Calculated properties

Q: What does r2SCAN give for the interface between Pt2Si and CdZnTe2 (110)?
A: The interface energy E_int is 1.01 J/m².

Task: estimate the LDA result for Al4PAs3 (space group No. 115) ((001)-plane biaxial strain: +2%).
Answer: computed E_gap 1.20 eV

Q: What does r²SCAN+U give for a (100)-oriented surface of MnFe(PO4)2 (space group No. 31) (top layer 2 O, then MnFeP2O4, from the bulk band edges)?
A: The surface ionisation energy is 8.22 eV.

Task: estimate the r²SCAN with HSE06 band edges result for Cl on O's site in Au3ScO6 (space group P-1) (site 2i at 0.24 0.69 0.15).
Answer: zero-phonon transition energy for hole capture by the q = 0 defect 1.72 eV, structural relaxation energy after a defect of charge 0 captures a hole 0.33 eV, mean energy of the phonons coupled to hole capture by a centre of charge 0 58 meV and photoluminescence peak energy for radiative recombination of a valence-band hole with the defect in charge state 0 1.39 eV

Task: estimate the r2SCAN result for Rh6Pd5 (space group P-1).
Answer: elongation of the equilibrium crystal shape 1.052, Wulff shape flatness 1.07, area-weighted mean surface energy from the Wulff construction 1.99 J/m², energy of formation for a particle 5 nanometres in size 0.319 eV per atom and sphericity of the Wulff shape 0.93

Task: estimate the r2SCAN result for Ba2Pd6InSi (space group No. 166).
Answer: CIELAB lightness L* 77, CIE 1976 a* coordinate 0.00, CIELAB b* (+ yellow, − blue) 0.00 and CIELAB chroma C* 0.00

Q: What does r²SCAN+rVV10 give for Ca2RuGa (space group No. 160)?
A: The principal EFG component Vzz at the Ga site is 11.8 ×10²¹ V/m² and the ηQ(Ga) is 0.00.

Q: What does r²SCAN+U give for LiNi2O(PO4) (space group No. 109)?
A: The largest altermagnetic band splitting is 0.49 eV, the mean altermagnetic band splitting is 0.093 eV and the stabilization energy of the best altermagnetic state over the best non-altermagnetic state is 2.1 meV per magnetic atom.

Q: What does r²SCAN+rVV10 give for RbPaSe2S (space group No. 123)?
A: The V/N is 31.4 Å³/atom.

Task: estimate the r2SCAN result for NaInW2O8 (space group No. 13).
Answer: electron occupation of the 5s subshell per indium atom 0.5, mean energy of the filled indium 5s states measured from the valence band edge -5.04 eV, electron occupation of the 5p subshell per indium atom 0.7, mean energy of the filled indium 5p states measured from the valence band edge -3.50 eV, electron occupation of the 5d subshell per tungsten atom 3.0 and mean energy of the filled tungsten 5d states measured from the valence band edge -3.82 eV

Q: What does r²SCAN+rVV10 give for Fr2KHoCl6 (space group No. 225) (remark: 4f levels left out)?
A: The computed smallest direct band-gap energy Eg,dir is 5.71 eV, the computed E_gap with SO coupling is 5.67 eV and the computed smallest same-k valence-to-conduction gap with SOC is 5.67 eV.

Task: estimate the r²SCAN+U result for Ce2TiO5 (space group No. 62).
Answer: V/N 15.1 Å³/atom